- NaTlBaO3 [C2/c]: HSE06 computed least direct gap 2.41 eV, computed band gap with spin-orbit coupling 2.40 eV, computed least direct gap with spin-orbit coupling 2.40 eV
- marcasite-type FeP<sub>2</sub> [Pnnm]: r2SCAN highest polar longitudinal frequency 498 cm-1
- tetragonal Yb<sub>3</sub>Cu<sub>2</sub>O<sub>4</sub>Br<sub>2</sub> [I4/mmm]: r2SCAN+rVV10 net spin moment (with spin-orbit coupling) 0.75 μB per formula unit
- tetragonal Y<sub>5</sub>BiTe<sub>4</sub> [I4/mmm]: r2SCAN+rVV10 states at the Fermi level 0.54 per eV per atom
- rhombohedral SnGeSb<sub>2</sub> [R-3m]: r2SCAN+rVV10 field gradient Vzz (Sb) 0.47 ×10²¹ V/m², field gradient's asymmetry (Sb) 0.00, quadrupole coupling size (Sb) 6.15 MHz, highest NQR line (Sb) 1.85 MHz
- orthorhombic MnNiGe [Pnma], (001) surface plane, 10.5 Å thick film: PBEsol mean distance to the nearest neighbour 2.367 Å, distance between the film's outermost nuclei 9.171 Å, shortest distance between two atoms 2.275 Å
- hexagonal Ca<sub>2</sub>RhIn<sub>3</sub> [P6<sub>3</sub>/mmc]: r2SCAN+SOC density of states within about 0.4 eV of the Fermi level 0.472 states/eV per atom
- triclinic Mo<sub>8</sub>CrW [P-1]: PET-OMat-S (machine-learned potential) (remark: without LO-TO splitting) highest zone-center phonon frequency 259 cm-1
- 2H-MoS<sub>2</sub>, H in an interstitial position: HSE06 zero phonon line (hole capture at charge 0) 1.01 eV, relaxation energy (hole capture at charge 0) 0.66 eV
- orthorhombic Rb<sub>2</sub>CoBr<sub>5</sub> [Pmmm]: r2SCAN+U+rVV10 volume 33.0 Å³/atom
- tetragonal LaLuCu<sub>2</sub>O<sub>2</sub>Se<sub>2</sub> [P4mm], (100)-plane biaxial strain: +2%, cell clamped out of plane: r2SCAN mean distance to the nearest neighbour 2.384 Å, shortest distance from Lu to its first shell of neighbours 2.206 Å, longest distance from Lu to its first shell of neighbours 2.234 Å
- Mo<sub>0.103</sub>W<sub>0.897</sub>S<sub>2</sub> [R3m], random alloy: r2SCAN+rVV10 formation energy -0.92 eV/atom
- monoclinic AgAl<sub>2</sub>S<sub>3</sub>I [Cm]: PET-MAD-S 1.6 (machine-learned potential) volume 24.6 Å³/atom
- beta-HfMo2O8 [C2/c], Nb on Mo's site: HSE06 transition level above valence band (+2/+1) 1.08 eV, transition level below conduction band (+2/+1) 3.29 eV, transition level above valence band (+1/-1) 1.51 eV, transition level below conduction band (+1/-1) 2.87 eV
- rhombohedral SiO<sub>2</sub> [R-3], substitutional Ga on the Si site, 1/12 substitution: HSE06 computed widest gap near the Fermi level 5.371 eV, computed gap between filled and empty levels 1.696 eV, net spin moment of the cell 1 μB, largest spin moment on one atom 0.466 μB; vs expt.: undoped SiO2 (α-quartz, P3121): band gap = 8.9 eV
- NaAg2AlCl6 [Fm-3m]: HSE06+BSE binding energy of the lowest direct exciton 0.821 eV